Simulation summary

tetragonal WO3 [P4/ncc]; AM05; unit cell volume: 217.7 Å³; number of atoms in the cell: 16; volume per atom: 13.60 Å³
Y3Cu3AlIn2 [Ama2, No. 40]; MACE-MPA-0 (machine-learned potential); unit cell volume: 744.8 Å³; number of formula units Z: 4; volume per atom: 20.69 Å³
CdIn2S4 [Ama2, No. 40]; r2SCAN; unit cell volume (Z = 4): 735.0 Å³
Heusler Ni2CuSn; HSEsol; unit cell volume (16 atoms): 201.2 Å³
CsYMgCl6 [P312]; r2SCAN; unit cell volume: 306.0 Å³; number of atoms in the cell: 9
RbNaZnO2 [I4mm]; LDA; unit cell volume (10 atoms): 185.0 Å³; volume per atom: 18.50 Å³
Na3LuSb2F12 [P3]; r2SCAN; unit cell volume: 231.1 Å³; number of formula units Z: 1
TaNbPd [P4/nmm, No. 129]; MACE-MPA-0 (machine-learned potential); unit cell volume: 102.3 Å³; number of atoms in the cell: 6; volume per atom: 17.05 Å³
WSO6 [P4mm, No. 99]; SevenNet-l3i5 (machine-learned potential); unit cell volume: 96.04 Å³; number of atoms in the cell: 8
TlBa2TaO6 [Fm-3m, No. 225]; r2SCAN; unit cell volume: 599.2 Å³; number of atoms in the cell: 40; volume per atom: 14.98 Å³
Cs2NiO2(O2) [C2/c]; r2SCAN+U; unit cell volume: 630.0 Å³; number of atoms in the cell: 28
SiSn [R-3m]; GFN1-xTB (tight binding); unit cell volume (hexagonal axes): 657.8 Å³; number of atoms in the cell: 24
TaPtGe [P21/m]; vdW-DF-cx; unit cell volume: 97.55 Å³; number of formula units Z: 2; volume per atom: 16.26 Å³
Pt2RhCu3 [P4/mmm, No. 123]; HISS; unit cell volume (6 atoms): 81.06 Å³
PbSO3 [P21/m, No. 11]; HSE06; unit cell volume (Z = 2): 150.1 Å³; volume per atom: 15.01 Å³
YNi2Si2 [I4/mmm]; PET-OMAD-S (machine-learned potential); unit cell volume: 145.8 Å³; number of atoms in the cell: 10; volume per atom: 14.58 Å³